Crystal	Symmetry	Method	Result
Si	Cmcm	r2SCAN	unit cell volume (8 atoms) 161.8 Å³
BiSbSe3	Immm	PET-OMAD-S (machine-learned potential)	unit cell volume (Z = 4) 524.0 Å³
Cd5S2Se2Te	R3m	AM05	unit cell volume (hexagonal axes) 848.9 Å³; number of atoms in the cell 30; volume per atom 28.30 Å³
Cu2In3 intermetallic	P-3m1	r2SCAN	unit cell volume 96.26 Å³; number of atoms in the cell 5
BeSiN2	Pmc21	r2SCAN	unit cell volume 66.48 Å³; number of formula units Z 2
Ca2ScAgTe4	P2/m	r2SCAN	unit cell volume (Z = 1) 236.5 Å³
LuHf2TaO8 (lutetium hafnium tantalum oxide)	C2	r2SCAN	unit cell volume 555.4 Å³; number of formula units Z 4
Ag2PbHfS4 (silver lead hafnium sulfide)	C2/m	PET-OMat-S (machine-learned potential)	unit cell volume (16 atoms) 373.5 Å³